Calculated properties

K<sub>2</sub>Na<sub>2</sub>Sn<sub>3</sub>S<sub>8</sub> [C2/c] was studied in r2SCAN+rVV10, where its Na quadrupolar coupling constant C<sub>Q</sub> (absolute value) equals 3.27 MHz and its position of the highest-frequency peak in the sodium NQR spectrum equals 1.64 MHz.